- SiGe(110)–W interface: DFT-r2SCAN interfacial energy 1.55 J/m²
- a-Ga$_{0.6}$Y$_{0.4}$O$_{1.5}$/GaN interface: r2SCAN with hybrid band edges (remark: a learned potential made the glass; this method failed a lab check: barrier for electrons) conduction band offset (insulator relative to the semiconductor) 0.885 eV
- AlSiP in #156: DFT-r2SCAN largest component of the Pockels tensor 0.95 pm/V, largest product of the cubed refractive index and the Pockels coefficient 25.3 pm/V, highest n³r normalized by the relative permittivity in the field direction 2.40 pm/V
- Cu3AsSe4 in I-42m, holes: r2SCAN with spin–orbit coupling (remark: The undoped crystal's own electrons and holes change the coefficient by 10 μV/K or more up to 10²¹ per cm³ at 300 K, up to 10²¹ at 600 K and up to 10²¹ at 900 K, and the second set's often at heavier doping and lower temperature too. Those values hang on the overlap, and on giving electrons and holes the same relaxation time. r2SCAN can close a real gap. HSE06 gives these bands no gap) thermoelectric power at 900 K and a carrier density of 1e+18 cm⁻³ 43 μV K⁻¹, thermoelectric power at 900 K and a carrier density of 1e+19 cm⁻³ 44 μV K⁻¹, thermoelectric power at 900 K and a carrier density of 1e+20 cm⁻³ 45 μV K⁻¹, thermoelectric power at 900 K and a carrier density of 1e+21 cm⁻³ 54 μV K⁻¹
- Au$_{2}$Ga intermetallic in #11: DFT-r2SCAN absorption cross section per unit volume of a small sphere in water from 400 to 700 nm 16 μm²/μm³, absorption cross section per unit volume of a small sphere in water from 700 to 1350 nm 3.8 μm²/μm³
- PtCu$_{3}$ intermetallic in #47: EAM (force field) (remark: doubtful: it relaxed to a cell whose proportions differ from the given one's by over 8%) average volume per atom 11.9 A^3/atom
- gallium aluminum phosphide GaAl$_{2}$P$_{3}$ in #71: DFT-PBEsol calculated band gap 0.00 eV
- CaZnSi$_{2}$N$_{4}$ in #82: DFT-r2SCAN ΔE$_{hull}$ 89 meV/atom, crystal binding energy relative to isolated atoms 5.12 eV per atom, calculated density 4.03 g/cm³
- Cd2Zn5S5Te2 in R3m: PET-OMat-S (machine-learned potential) (remark: without LO-TO splitting) ω$_{max}$(Γ) 315 cm^-1
- ZnIn$_{2}$GeO$_{6}$ in #146: DFT-r2SCAN average volume per atom 11.2 A^3/atom
- LiMgLaPd$_{2}$ intermetallic in #119, +1.6% uniaxial strain along [100]: DFT-HSE06 average volume per atom 20.7 A^3/atom
- Zr2O(AsO4)2 in Cmce: DFT-r2SCAN elastic modulus c$_{44}$ 44.3 GPa, elastic modulus c$_{55}$ 46.9 GPa, elastic modulus c$_{66}$ 37.2 GPa
- Y3Ni4Ga2 in C2/m: DFT-r2SCAN (remark: metallic, and in good metals electrons carry most of the heat) bulk-to-shear modulus ratio 2.88, longitudinal wave velocity 4.76 km s⁻¹, transverse sound velocity 2.32 km s⁻¹, average sound velocity 2.61 km s⁻¹, θ$_{D}$ 298 K, κ$_{ph}$,min 0.77 W m⁻¹ K⁻¹
- LiHF$_{2}$ in #166: DFT-r2SCAN highest phonon frequency ω$_{max}$ 2314 cm^-1, maximum ω$_{LO}$(Γ) 2314 cm^-1, arithmetic mean of the phonon frequencies 556 cm^-1, Debye temperature θ$_{D}$ from the average phonon frequency 1066 K, largest gap in the vibrational density of states (VDOS) 458 cm^-1, E$_{ZPE}$ 103.4 meV/atom
- barium silver niobium sulfide BaAgNbS$_{4}$ in #11: r2SCAN with spin–orbit coupling valence-band spin splitting 0.00 meV, valence-band spin-splitting coefficient α 0.00 eV Å, conduction-band spin splitting Δ$_{c}$ 0.00 meV, spin-splitting coefficient α for conduction electrons 0.00 eV Å
- Ba$_{3}$PdBi$_{2}$ intermetallic in #62: DFT-HSE06 calculated band gap 0.61 eV
- sodium indium neptunium sulfide Na$_{2}$InNpS$_{4}$ in #10: DFT-r2SCAN In–S nearest-neighbor distance 2.69 angstrom, Np–S nearest-neighbor distance 2.79 angstrom, Na–S nearest-neighbor distance 2.86 angstrom
- Ca$_{3}$PdGa$_{3}$ intermetallic in #12: DFT-r2SCAN absorption cross section per unit volume of a small sphere in water from 400 to 700 nm 30 μm²/μm³, absorption cross section per unit volume of a small sphere in water from 700 to 1350 nm 6.1 μm²/μm³
- Ti$_{3}$Fe$_{2}$Ga$_{3}$ intermetallic in #189, (11$\bar{2}$0)-oriented surface, 2 Fe termination above Ti: DFT-r2SCAN work function φ 4.11 eV
- semi-Heusler MnCuSb: DFT-r2SCAN average volume per atom 18.8 A^3/atom
- lanthanum cobalt germanide LaCo$_{2}$Ge$_{2}$ in #139: DFT-r2SCAN average self-force constant of La 101 N/m, average self-force constant of Co 138 N/m, average self-force constant of Ge 155 N/m
- Hf2V3W in R-3m: DFT-r2SCAN slope of ln(magnetic moment) vs. ln(volume) 16.5, bulk modulus of elasticity 150 GPa
- C$_{2}$H$_{10}$AlN in #14: r2SCAN+rVV10 shifted to the HSE06 gap E$_{onset}$ (direct absorption, α = 1/μm) 6.59 eV, calculated offset of the absorption onset above the band gap 0.25 eV, E$_{onset}$ (direct absorption, α = 10/μm) 7.17 eV, direct absorption coefficient at 589 nm 0.00 per μm, theoretical maximum power conversion efficiency of a 0.5 μm thick solar cell from direct absorption 0.0 %
- Rh$_{2}$PdSn$_{4}$ intermetallic in #166: DFT-r2SCAN absorption cross section per unit volume of a small sphere in water from 400 to 700 nm 15 μm²/μm³, absorption cross section per unit volume of a small sphere in water from 700 to 1350 nm 6.8 μm²/μm³
- Ti$_{3}$MoGa$_{2}$ intermetallic in #123, (110)-oriented surface, 9.0 Å film: DFT-PBEsol calculated band gap 0.00 eV
- titanium nickel germanide TiNi$_{6}$Ge in #123: DFT-r2SCAN average atomic basin volume of titanium from Bader analysis 8.7 Å^3, average atomic basin volume of nickel from Bader analysis 11.4 Å^3, average atomic basin volume of germanium from Bader analysis 12.5 Å^3
- barium silver tantalum oxide Ba$_{2}$AgTaO$_{6}$ in #225: r2SCAN shifted to the HSE06 gap refractive index in the long-wavelength limit 3.57, high-frequency relative permittivity 12.8, n(589 nm) 3.01, E$_{onset}$ (direct absorption, α = 1/μm) 1.77 eV, calculated offset of the absorption onset above the band gap 0.08 eV, E$_{onset}$ (direct absorption, α = 10/μm) 1.77 eV
- Co(SO$_{4}$)F in #2, at 300 K: r2SCAN+U grain-interior phonon thermal conductivity parallel to a at 100 nm grain size 2.6 W m⁻¹ K⁻¹, lattice thermal conductivity along the b axis within a single 100 nm grain 2.7 W m⁻¹ K⁻¹, phonon thermal conductivity in the c direction inside one 100 nm grain 3.2 W m⁻¹ K⁻¹
- RbAuSeO2 in C2/c: DFT-HSE06 calculated direct band gap 2.556 eV
- cubic perovskite BaMoO$_{3}$ in #221, $\mathrm{Br_{O}}$, 1 in 24: DFT-HSE06 (remark: doubtful: the cell isn't fully relaxed) substitutional energy 6.24 eV
- V$_{12}$Ge$_{3}$As in #47: DFT-r2SCAN imaginary part of the interband dielectric function at 0.5 eV 64, imaginary part of the interband dielectric function at 0.75 eV 42, imaginary part of the interband dielectric function at 1 eV 39, imaginary part of the interband dielectric function at 1.25 eV 47, imaginary part of the interband dielectric function at 1.5 eV 39, imaginary part of the interband dielectric function at 2 eV 33
- Bi15Sc16HfS48 in R3: DFT-r2SCAN (remark: the magnetic order is undecided) maximum magnetic moment on an individual atom 0.19 Bohr magnetons, magnetisation μ$_{0M}$ 0.01 T, energy advantage of parallel spin alignment over the best alternative arrangement 0.0 meV per magnetic atom